{"compound": "ZnVO3", "space_group": "Pnma, orthorhombic", "method": "r2SCAN+U", "rms displacement of Zn along the a axis at 298 K [Å]": 0.081, "b-axis RMS displacement of Zn at 298 K [Å]": 0.092, "rms displacement of Zn along c at 298 K [Å]": 0.082, "rms displacement of V along the a axis at 298 K [Å]": 0.059, "b-axis RMS displacement of V at 298 K [Å]": 0.065, "rms displacement of V along c at 298 K [Å]": 0.065}
{"compound": "LaAsO3", "space_group": "P21/m", "method": "DFT (r2SCAN)", "rms displacement of O along the a axis at 298 K [Å]": 0.093, "b-axis RMS displacement of O at 298 K [Å]": 0.115, "rms displacement of O along c at 298 K [Å]": 0.101}
{"compound": "Ba2Ca2SbAsO", "space_group": "I4mm, tetragonal", "method": "r2SCAN+rVV10", "rms displacement of As along c at 298 K [Å]": 0.098, "u_rms,⊥c(As, 298 K) [Å]": 0.096, "rms displacement of O along c at 298 K [Å]": 0.117, "u_rms,⊥c(O, 298 K) [Å]": 0.087}
{"compound": "Y2Si3O3N4", "space_group": "P-42_1m, tetragonal", "method": "DFT (r2SCAN)", "rms displacement of Y along c at 298 K [Å]": 0.066, "u_rms,⊥c(Y, 298 K) [Å]": 0.070, "rms displacement of Si along c at 298 K [Å]": 0.056, "u_rms,⊥c(Si, 298 K) [Å]": 0.056, "rms displacement of O along c at 298 K [Å]": 0.062, "u_rms,⊥c(O, 298 K) [Å]": 0.082}
{"compound": "Ag2MgSnS4", "space_group": "I-4, tetragonal", "method": "DFT (r2SCAN)", "rms displacement of Ag along c at 298 K [Å]": 0.191, "u_rms,⊥c(Ag, 298 K) [Å]": 0.183, "rms displacement of Mg along c at 298 K [Å]": 0.126, "u_rms,⊥c(Mg, 298 K) [Å]": 0.132, "rms displacement of Sn along c at 298 K [Å]": 0.111, "u_rms,⊥c(Sn, 298 K) [Å]": 0.112}
{"compound": "Sr2InWO6", "space_group": "P21/c", "method": "r2SCAN+U", "rms displacement of Sr along the a axis at 298 K [Å]": 0.083, "b-axis RMS displacement of Sr at 298 K [Å]": 0.089, "rms displacement of Sr along c at 298 K [Å]": 0.085, "rms displacement of In along the a axis at 298 K [Å]": 0.060, "b-axis RMS displacement of In at 298 K [Å]": 0.062, "rms displacement of In along c at 298 K [Å]": 0.061}
{"compound": "SrZnMn(PO4)2", "space_group": "P-1, triclinic", "method": "r2SCAN+U", "rms displacement of Mn along the a axis at 298 K [Å]": 0.084, "b-axis RMS displacement of Mn at 298 K [Å]": 0.100, "rms displacement of Mn along c at 298 K [Å]": 0.089, "rms displacement of P along the a axis at 298 K [Å]": 0.070, "b-axis RMS displacement of P at 298 K [Å]": 0.080, "rms displacement of P along c at 298 K [Å]": 0.076}
{"compound": "Rb2MnSe2", "space_group": "Ibam, orthorhombic", "method": "r2SCAN+rVV10", "rms displacement of Rb along the a axis at 298 K [Å]": 0.165, "b-axis RMS displacement of Rb at 298 K [Å]": 0.161, "rms displacement of Rb along c at 298 K [Å]": 0.150, "rms displacement of Mn along the a axis at 298 K [Å]": 0.132, "b-axis RMS displacement of Mn at 298 K [Å]": 0.136, "rms displacement of Mn along c at 298 K [Å]": 0.123}
{"compound": "barium gallate", "space_group": "Cmc2_1, orthorhombic", "method": "DFT (r2SCAN)", "rms displacement of O along the a axis at 298 K [Å]": 0.107, "b-axis RMS displacement of O at 298 K [Å]": 0.101, "rms displacement of O along c at 298 K [Å]": 0.102}
{"compound": "Mn2TiS4", "space_group": "C2/m", "method": "DFT (r2SCAN)", "rms displacement of S along the a axis at 298 K [Å]": 0.092, "b-axis RMS displacement of S at 298 K [Å]": 0.092, "rms displacement of S along c at 298 K [Å]": 0.087}
{"compound": "Mn3Fe2Ge3", "space_group": "P6_3/mcm, hexagonal", "method": "DFT (r2SCAN)", "rms displacement of Mn along c at 298 K [Å]": 0.091, "u_rms,⊥c(Mn, 298 K) [Å]": 0.090, "rms displacement of Fe along c at 298 K [Å]": 0.066, "u_rms,⊥c(Fe, 298 K) [Å]": 0.080, "rms displacement of Ge along c at 298 K [Å]": 0.081, "u_rms,⊥c(Ge, 298 K) [Å]": 0.074}
{"compound": "SrMn3(PO4)3", "space_group": "Imma", "method": "r2SCAN+U", "rms displacement of Sr along the a axis at 298 K [Å]": 0.094, "b-axis RMS displacement of Sr at 298 K [Å]": 0.100, "rms displacement of Sr along c at 298 K [Å]": 0.080, "rms displacement of Mn along the a axis at 298 K [Å]": 0.080, "b-axis RMS displacement of Mn at 298 K [Å]": 0.074, "rms displacement of Mn along c at 298 K [Å]": 0.082}
{"compound": "strontium yttrate", "space_group": "Cmcm, orthorhombic", "method": "DFT (r2SCAN)", "rms displacement of O along the a axis at 298 K [Å]": 0.079, "b-axis RMS displacement of O at 298 K [Å]": 0.079, "rms displacement of O along c at 298 K [Å]": 0.084}
{"compound": "NaErCl4", "space_group": "P2/c, monoclinic", "method": "r2SCAN+rVV10", "rms displacement of Cl along the a axis at 298 K [Å]": 0.172, "b-axis RMS displacement of Cl at 298 K [Å]": 0.166, "rms displacement of Cl along c at 298 K [Å]": 0.158}
{"compound": "MgZnHfO4", "space_group": "Imma, orthorhombic", "method": "DFT (r2SCAN)", "rms displacement of Hf along the a axis at 298 K [Å]": 0.074, "b-axis RMS displacement of Hf at 298 K [Å]": 0.053, "rms displacement of Hf along c at 298 K [Å]": 0.062, "rms displacement of O along the a axis at 298 K [Å]": 0.072, "b-axis RMS displacement of O at 298 K [Å]": 0.069, "rms displacement of O along c at 298 K [Å]": 0.071}
{"compound": "LaDy3S6", "space_group": "P2_1/m, monoclinic", "method": "DFT (r2SCAN)", "rms displacement of S along the a axis at 298 K [Å]": 0.088, "b-axis RMS displacement of S at 298 K [Å]": 0.087, "rms displacement of S along c at 298 K [Å]": 0.086}